{"formula": "AuIn3Sr2", "sg": "Cm", "xc": "DFT-r2SCAN", "elastic constant (C11) [GPa]": 74.3, "elastic constant (C12) [GPa]": 31.9, "elastic constant (C13) [GPa]": 23.9, "elastic constant (C22) [GPa]": 89.8, "elastic constant (C23) [GPa]": 37.8, "elastic constant (C33) [GPa]": 71.1}
{"formula": "YPt2GaSi", "sg": "P4/nmm", "xc": "DFT-r2SCAN", "elastic constant (C11) [GPa]": 213, "elastic constant (C12) [GPa]": 97.3, "elastic constant (C13) [GPa]": 140, "elastic constant (C33) [GPa]": 218, "elastic constant (C44) [GPa]": 60.8, "elastic constant (C66) [GPa]": 10.2}
{"formula": "AgAu4Ga2La", "sg": "R-3m", "xc": "DFT-r2SCAN", "elastic constant (C11) [GPa]": 151, "elastic constant (C12) [GPa]": 87.9, "elastic constant (C13) [GPa]": 77.7, "elastic constant (C33) [GPa]": 100, "elastic constant (C44) [GPa]": 29.4, "elastic constant (C14) [GPa]": -19.3}
{"formula": "Ag3LaMg9", "sg": "C2/m", "xc": "DFT-r2SCAN", "elastic constant (C11) [GPa]": 105, "elastic constant (C12) [GPa]": 24.2, "elastic constant (C13) [GPa]": 27.1, "elastic constant (C22) [GPa]": 82.3, "elastic constant (C23) [GPa]": 42.3, "elastic constant (C33) [GPa]": 84.6}
{"formula": "Y2Al", "sg": "Pnma", "xc": "DFT-r2SCAN", "elastic constant (C11) [GPa]": 91.8, "elastic constant (C12) [GPa]": 31.9, "elastic constant (C13) [GPa]": 31.6, "elastic constant (C22) [GPa]": 100, "elastic constant (C23) [GPa]": 53.0, "elastic constant (C33) [GPa]": 88.6}
{"formula": "Ca6PS4", "sg": "Cmcm", "xc": "DFT-r2SCAN", "elastic constant (C11) [GPa]": 112, "elastic constant (C12) [GPa]": 34.2, "elastic constant (C13) [GPa]": 26.2, "elastic constant (C22) [GPa]": 93.3, "elastic constant (C23) [GPa]": 29.9, "elastic constant (C33) [GPa]": 90.5}
{"formula": "MoNb8Ti2", "sg": "C2/m", "xc": "DFT-r2SCAN", "elastic constant (C44) [GPa]": 39.5, "elastic constant (C55) [GPa]": 40.4, "elastic constant (C66) [GPa]": 51.0, "elastic constant (C15) [GPa]": 3.8, "elastic constant (C25) [GPa]": 12.3, "elastic constant (C35) [GPa]": -9.5}
{"formula": "ZnH4C4O4", "sg": "C2/c", "xc": "DFT-r2SCAN", "elastic constant (C11) [GPa]": 52.5, "elastic constant (C12) [GPa]": 23.7, "elastic constant (C13) [GPa]": 24.4, "elastic constant (C22) [GPa]": 25.5, "elastic constant (C23) [GPa]": 9.4, "elastic constant (C33) [GPa]": 23.1}
{"formula": "BeMgSe2", "sg": "I-42d", "xc": "DFT-r2SCAN", "elastic constant (C11) [GPa]": 96.6, "elastic constant (C12) [GPa]": 47.8, "elastic constant (C13) [GPa]": 50.2, "elastic constant (C33) [GPa]": 76.5, "elastic constant (C44) [GPa]": 42.2, "elastic constant (C66) [GPa]": 36.2}
{"formula": "ZnC4N2S4O8F12 (zinc triflimide)", "sg": "P21/c", "xc": "r²SCAN+rVV10", "elastic constant (C44) [GPa]": 8.6, "elastic constant (C55) [GPa]": 8.4, "elastic constant (C66) [GPa]": 10.9, "elastic constant (C15) [GPa]": 2.9, "elastic constant (C25) [GPa]": 0.1, "elastic constant (C35) [GPa]": 1.2}
{"formula": "Sc5Ni", "sg": "C2/m", "xc": "DFT-r2SCAN", "elastic constant (C44) [GPa]": 38.6, "elastic constant (C55) [GPa]": 31.6, "elastic constant (C66) [GPa]": 36.4, "elastic constant (C15) [GPa]": -3.3, "elastic constant (C25) [GPa]": -7.7, "elastic constant (C35) [GPa]": 9.3}
{"formula": "AlCNbTi", "sg": "P-3m1", "xc": "DFT-r2SCAN", "elastic constant (C11) [GPa]": 330, "elastic constant (C12) [GPa]": 90.1, "elastic constant (C13) [GPa]": 85.9, "elastic constant (C33) [GPa]": 306, "elastic constant (C44) [GPa]": 133, "elastic constant (C14) [GPa]": 9.4}
{"formula": "ScMn2BC", "sg": "Cmcm", "xc": "DFT-r2SCAN", "elastic constant (C11) [GPa]": 286, "elastic constant (C12) [GPa]": 125, "elastic constant (C13) [GPa]": 116, "elastic constant (C22) [GPa]": 293, "elastic constant (C23) [GPa]": 55.7, "elastic constant (C33) [GPa]": 364}
{"formula": "Ge7V10", "sg": "P-31m", "xc": "DFT-r2SCAN", "elastic constant (C11) [GPa]": 283, "elastic constant (C12) [GPa]": 63.5, "elastic constant (C13) [GPa]": 39.2, "elastic constant (C33) [GPa]": 275, "elastic constant (C44) [GPa]": 89.5, "elastic constant (C15) [GPa]": 16.5}
{"formula": "FInO3Se", "sg": "P-1", "xc": "DFT-r2SCAN", "elastic constant (C11) [GPa]": 155, "elastic constant (C12) [GPa]": -0.8, "elastic constant (C13) [GPa]": 12.9, "elastic constant (C22) [GPa]": 99.6, "elastic constant (C23) [GPa]": 22.4, "elastic constant (C33) [GPa]": 127}
{"formula": "Cs2Li2O4Si", "sg": "P-1", "xc": "DFT-r2SCAN", "elastic constant (C45) [GPa]": -2.5, "elastic constant (C46) [GPa]": -1.0, "elastic constant (C56) [GPa]": -5.2}
{"formula": "Pb3Fe2(PO4)4", "sg": "P21/c", "xc": "r²SCAN+U", "elastic constant (C11) [GPa]": 130, "elastic constant (C12) [GPa]": 63.2, "elastic constant (C13) [GPa]": 51.9, "elastic constant (C22) [GPa]": 136, "elastic constant (C23) [GPa]": 54.3, "elastic constant (C33) [GPa]": 136}
{"formula": "Mg(OH)F (magnesium hydroxide fluoride)", "sg": "Pnma", "xc": "DFT-r2SCAN", "elastic constant (C44) [GPa]": 37.2, "elastic constant (C55) [GPa]": 48.6, "elastic constant (C66) [GPa]": 58.7}
{"formula": "BZr2", "sg": "C2/m", "xc": "DFT-r2SCAN", "elastic constant (C11) [GPa]": 240, "elastic constant (C12) [GPa]": 63.6, "elastic constant (C13) [GPa]": 73.0, "elastic constant (C22) [GPa]": 277, "elastic constant (C23) [GPa]": 79.5, "elastic constant (C33) [GPa]": 202}
{"formula": "cubic perovskite cesium cadmium tribromide", "sg": "Pm-3m", "xc": "r²SCAN+rVV10", "elastic constant (C11) [GPa]": 58.4, "elastic constant (C12) [GPa]": 18.8, "elastic constant (C44) [GPa]": 13.3}
{"formula": "Na4FeO4 (sodium ferrate(IV))", "sg": "P-1", "xc": "r²SCAN+U", "elastic constant (C44) [GPa]": 26.9, "elastic constant (C55) [GPa]": 25.3, "elastic constant (C66) [GPa]": 34.0, "elastic constant (C14) [GPa]": -1.7, "elastic constant (C15) [GPa]": -4.2, "elastic constant (C16) [GPa]": -6.7}
{"formula": "P (elemental phosphorus)", "sg": "Amm2", "xc": "r²SCAN+rVV10", "elastic constant (C44) [GPa]": 14.4, "elastic constant (C55) [GPa]": 7.0, "elastic constant (C66) [GPa]": 12.5}
{"formula": "La2Pt3Y2", "sg": "I213", "xc": "DFT-r2SCAN", "remark": "elastically unstable", "elastic constant (C11) [GPa]": 113, "elastic constant (C12) [GPa]": 54.4, "elastic constant (C44) [GPa]": -0.7}
{"formula": "AuMo4V5", "sg": "P4/mmm", "xc": "DFT-r2SCAN", "elastic constant (C11) [GPa]": 369, "elastic constant (C12) [GPa]": 143, "elastic constant (C13) [GPa]": 145, "elastic constant (C33) [GPa]": 326, "elastic constant (C44) [GPa]": 55.1, "elastic constant (C66) [GPa]": 58.9}
{"formula": "C3Dy2Fe17", "sg": "R-3m", "xc": "DFT-r2SCAN", "elastic constant (C11) [GPa]": 255, "elastic constant (C12) [GPa]": 94.6, "elastic constant (C13) [GPa]": 96.7, "elastic constant (C33) [GPa]": 308, "elastic constant (C44) [GPa]": 77.7, "elastic constant (C14) [GPa]": -0.6}
{"formula": "CoNiSn4", "sg": "P4/mmm", "xc": "DFT-r2SCAN", "elastic constant (C11) [GPa]": 161, "elastic constant (C12) [GPa]": 79.9, "elastic constant (C13) [GPa]": 63.4, "elastic constant (C33) [GPa]": 176, "elastic constant (C44) [GPa]": 42.3, "elastic constant (C66) [GPa]": 57.2}
{"formula": "Al2TiBr8", "sg": "C2/c", "xc": "r²SCAN+U+rVV10", "elastic constant (C44) [GPa]": 7.2, "elastic constant (C55) [GPa]": 10.1, "elastic constant (C66) [GPa]": 6.6, "elastic constant (C15) [GPa]": -6.4, "elastic constant (C25) [GPa]": -1.0, "elastic constant (C35) [GPa]": -3.8}
{"formula": "MgS7Y4", "sg": "Cm", "xc": "DFT-r2SCAN", "elastic constant (C11) [GPa]": 126, "elastic constant (C12) [GPa]": 42.5, "elastic constant (C13) [GPa]": 55.8, "elastic constant (C22) [GPa]": 162, "elastic constant (C23) [GPa]": 45.0, "elastic constant (C33) [GPa]": 122}
{"formula": "LaC6N9", "sg": "Cmcm", "xc": "DFT-r2SCAN", "elastic constant (C44) [GPa]": 5.6, "elastic constant (C55) [GPa]": 17.6, "elastic constant (C66) [GPa]": 13.7}
{"formula": "Mn2TiO4 (manganese orthotitanate)", "sg": "P4322", "xc": "r²SCAN+U", "elastic constant (C11) [GPa]": 243, "elastic constant (C12) [GPa]": 101, "elastic constant (C13) [GPa]": 131, "elastic constant (C33) [GPa]": 192, "elastic constant (C44) [GPa]": 73.9, "elastic constant (C66) [GPa]": 37.8}
{"formula": "Cu6Ga2Zn", "sg": "C2/m", "xc": "DFT-r2SCAN", "elastic constant (C46) [GPa]": -6.7}
{"formula": "LaSi2Sr", "sg": "Amm2", "xc": "DFT-r2SCAN", "elastic constant (C44) [GPa]": 38.6, "elastic constant (C55) [GPa]": 27.4, "elastic constant (C66) [GPa]": 56.4}